Computed values

Crystal	Space group	Case	Method	Remark	Formation energy with Fermi level in mid gap [eV]
CaP (calcium monophosphide)	P-62m, No. 189	N on the P site, Wyck. 2e, frac. coords 0 0 0.3, defect's lowest-energy growth limit	r²SCAN with HSE06 band edges	-	1.93
alpha-quartz silica	-	Cd on the Si site, at the chemical potential limit most favorable to the defect	r²SCAN with HSE06 band edges	further charges may be stable	3.76